Simulation summary

Compound & Symmetry & Functional & Remark & Result \\
\hline
GaSi & F$\bar{4}$3m & r²SCAN & - & ρ 3.70 g/cm3; E$_{hull}$ (compound itself excluded from the hull) 322 meV per atom; crystal binding energy relative to isolated atoms 3.43 eV per atom; total DOS at the Fermi energy 0.56 per eV per atom \\
glassy Te-S-Si-Ge (35 at.% S, 15 at.% Si and 5 at.% Ge, balance Te) & - & r²SCAN+rVV10 & a learned potential made the glass; the alloy has partly unmixed & mass density 3.93 g/cm3 \\